formula & space group & system & theory & remark & result \\
\hline
Y3Ba3NaSi6O20 & Ama2 & - & r2SCAN & - & K/G 1.95; longitudinal sound velocity 6.24 km s⁻¹; transverse wave speed c_T 3.45 km s⁻¹; average speed of sound 3.84 km s⁻¹; T_Debye 469 K; minimum lattice thermal conductivity κ_min 1.2 W m⁻¹ K⁻¹ \\
cubic inverse perovskite Sr3GeO & - & lattice parameters set to Sr3SnO values & LDA & without LO-TO splitting & ω_max(Γ) 266 1/cm \\
TaTi6ScN8 & Fm-3m & - & revTPSS & - & mass density 6.60 g/cm³; N(E_F) 0.41 per eV per atom \\
stannite CdAg2GeSe4 & I-42m & self-localized hole & r2SCAN+rVV10 & no self-trapped carrier was found & energy gain upon self-trapping 0.00 eV \\
Co5Si & Cmmm & - & r2SCAN & - & Re ε_r at 633 nm wavelength -4.4; imaginary part of the dielectric constant at a wavelength of 633 nm 18 \\
Al2CdO4 & P2_1/m & (001) plane strained biaxially by +2% & HSE06+BSE & - & ground-state direct-exciton binding energy 0.520 eV; lowest bright exciton energy 3.809 eV; n(589 nm) with excitonic effects 1.903 \\
Ga2Te5 & I4/m & - & HSE06 + SOC & - & Seebeck coefficient at zero doping and 900 K with 1/τ(E) ∝ DOS(E) -614 μV/K \\
Ga2SrI6 & R3 & - & r2SCAN+rVV10 & - & n(Ga 4s) per atom summed over filled states 1.1; occupied Ga 4s band center relative to the valence band maximum -6.25 eV; n(Ga 4p) per atom summed over filled states 1.8; n(I 5p) per atom summed over filled states 5.3; occupied I 5p band center relative to the valence band maximum -1.67 eV \\
Hf2Fe2Si2C & C2/m & - & r2SCAN & - & computed E_gap with SO coupling 0.00 eV \\
Co4LuBaO7 & Cc & - & r2SCAN+U shifted to the HSE06 gap & - & static refractive index n(0) 2.09; electronic contribution to the dielectric constant 4.36; n at 589 nm 2.47; Δn(λ → ∞) 0.067; birefringence value (Δn) at λ = 589 nm 0.354; direct optical absorption onset E_onset at 1 μm⁻¹ 2.10 eV \\
Pnma SnSe(100) on R-3m CaGa2As2(10-14) & - & - & r2SCAN+rVV10 & - & work of interfacial separation 0.647 J/m²; shortest interfacial contact distance 2.68 Å; interface dipole Δ 0.0465 eV \\
Ta2NbTe4Se2 & P3m1 & - & r2SCAN+rVV10 & - & largest on-site spin moment (sphere-integrated) 0.55 μ_B \\
SiC & Amm2 & neutral Si-on-C antisite (next to 1 C), 48-atom cell, C-rich & r2SCAN & doubtful: the cell isn't fully relaxed & E_f 0.90 eV \\
Nb3UK4O12 & Im-3m & - & r2SCAN+U shifted to the HSE06 gap & - & α_direct at λ = 589 nm 0.00 per μm; ideal solar cell efficiency for a 0.5 μm thick absorber with direct absorption only 0.8 % \\
D022 Ni3V & - & - & LDA & - & spin magnetic moment μ_S on the vanadium atom 0.00 μ_B; spin magnetic moment μ_S on the nickel atom 0.00 μ_B \\
Ir2GaAl & P4/mmm & - & r2SCAN & - & shear modulus 89.3 GPa; tensile modulus 239 GPa; Poisson coefficient 0.34; mass density 14.7 g/cm³; bulk modulus 250 GPa; universal anisotropy 0.34 \\
C12H12N2Se2 & P-1 & - & r2SCAN+D3(BJ) & - & E_form -0.03 eV/atom \\
AuC2N3 & Cmcm & - & HSE06+D3 & - & computed bandgap energy 3.67 eV \\
Al3Pt2NiZrHf2 & Amm2 & - & r2SCAN & - & magnitude of the Zr quadrupole coupling constant 21.8 MHz; highest-frequency Zr NQR line 6.26 MHz; V_zz(Ni) 2.40 ×10²¹ V/m²; electric field gradient asymmetry η at the nickel nucleus 0.11; magnitude of the Ni quadrupole coupling constant 9.38 MHz; highest-frequency Ni NQR line 4.70 MHz \\
GaScN2 & C2/m & - & HSE06 & - & computed bandgap energy 2.39 eV \\
CuK2AsCl6 & C2 & - & r2SCAN+rVV10 & - & V_zz(K) -1.00 ×10²¹ V/m²; electric field gradient asymmetry η at the potassium nucleus 0.78; magnitude of the K quadrupole coupling constant 1.45 MHz; highest-frequency K NQR line 0.797 MHz; V_zz(Cu) 3.12 ×10²¹ V/m²; electric field gradient asymmetry η at the copper nucleus 0.39 \\
AgAl2O4 & P21/m & - & r2SCAN, for its lowest face & - & γ_s 0.30 J/m²; ionization potential of the surface 6.22 eV \\
C6H4CuN6O4 & C2/m & - & r2SCAN+rVV10 & - & avg. Bader charge (Cu) 1.18 e; avg. Bader charge (C) 0.50 e; avg. Bader charge (O) -0.51 e; avg. Bader charge (N) -0.45 e; avg. Bader charge (H) 0.14 e \\
Cu2CdGeSe3S & Cm & Cd vacancy & r2SCAN with HSE06 band edges & - & transition level ε(-/0) measured from the VBM 0.04 eV; transition level ε(-/0) measured down from the CBM 0.98 eV; transition level ε(2-/-) measured from the VBM 0.17 eV; transition level ε(2-/-) measured down from the CBM 0.85 eV \\
CaMg2BN3 & P6_3/mmc & - & MACE-MPA-0 (machine-learned potential) & - & lowest Γ-point phonon frequency excluding acoustic modes (imaginary reported as negative) 62.63 1/cm \\
C6H15BrN3NaO3 & P31c & - & r2SCAN+rVV10 & - & rms atomic displacement of sodium per Cartesian direction at 298 K 0.136 Å; rms atomic displacement of carbon per Cartesian direction at 298 K 0.123 Å; rms atomic displacement of oxygen per Cartesian direction at 298 K 0.135 Å; rms atomic displacement of nitrogen per Cartesian direction at 298 K 0.144 Å; rms atomic displacement of hydrogen per Cartesian direction at 298 K 0.196 Å; rms atomic displacement of bromine per Cartesian direction at 298 K 0.141 Å \\
RaNaH3 & Pm-3m & - & r2SCAN & - & n(H 1s) per atom summed over filled states 1.6; occupied H 1s band center relative to the valence band maximum -1.13 eV \\
CuPd6Sr2Ge & C2/m & - & r2SCAN & - & L* (CIELAB colour) 79; a* coordinate in CIELAB color space -1; colour coordinate b* 1; chroma in the CIE L*a*b* colour space 2 \\
CdHgTeSe & R3m & - & r2SCAN+rVV10 & - & mass density 6.83 g/cm³; formation energy with respect to competing phases 41 meV per atom; E_coh 2.22 eV/atom \\
half-Heusler SnAuSc & - & Ba atom occupying an Au lattice site (BaAu), optimal growth conditions for forming the defect & r2SCAN with HSE06 band edges & - & E_form at the VBM (q = +1) 6.32 eV; E_form at the VBM (q = 0) 6.41 eV \\
MgSn3S2Se2 & R-3m & - & PBEsol & - & atomic volume 23.6 Å³ per atom \\
W2Zn2SrBa3O12 & R3m & vanadium atom occupying a Zn lattice site, 3a site at (0, 0, 0.12) & DD-RSH-CAM & further charges may be stable & transition level ε(2+/3+) measured from the VBM 2.23 eV; transition level ε(2+/3+) measured down from the CBM 3.33 eV; transition level ε(0/+) measured from the VBM 4.65 eV \\